## Rb2TeBr4 in I4/mmm, no. 139
DFT-LDA results
volume of the unit cell (Z = 2): 496.1 Å³

## TaCo2Ni in P4/mmm, no. 123
r²SCAN+rVV10 results
volume of the unit cell: 46.91 Å³
number of atoms in the cell: 4
volume per atom: 11.73 Å³

## VAl2 in I4/mmm, no. 139
GGA-PBEsol results
remark: not the ground state
conventional cell volume (Z = 2): 86.93 Å³

## Li2MgY3S6 in C2/m, no. 12
r²SCAN results
unit-cell volume (24 atoms): 477.3 Å³
volume per atom: 19.89 Å³